{"compound": "Ba2HFI2", "space_group": "P-4m2", "system": "on the lattice of Ba2HFBr2", "method": "LDA", "orientationally averaged electronic relative permittivity εr,∞": 4.665, "directionally averaged long-wavelength refractive index": 2.160, "linear birefringence (e-ray index minus o-ray index)": 0.000}
{"compound": "Cs6OTe2", "space_group": "P-3m1", "method": "AM05", "orientationally averaged electronic relative permittivity εr,∞": 4.463, "directionally averaged long-wavelength refractive index": 2.113, "linear birefringence (e-ray index minus o-ray index)": 0.002}
{"compound": "ordered Mg0.2Cd0.2Zn0.6Se", "space_group": "Imm2", "method": "PBEsol", "remark": "doubtful", "orientationally averaged electronic relative permittivity εr,∞": 6.878, "directionally averaged lattice thermal conductivity κL at room temperature [W/(m·K)]": 6.205, "direction-averaged lattice contribution to the thermal conductivity at room temperature with every element isotopically pure [W/(m·K)]": 6.399, "directionally averaged long-wavelength refractive index": 2.623}
{"compound": "Ba2CaSrTaNbO9", "space_group": "P3m1", "method": "PBEsol", "orientationally averaged electronic relative permittivity εr,∞": 4.411, "directionally averaged long-wavelength refractive index": 2.100, "linear birefringence (e-ray index minus o-ray index)": -0.093}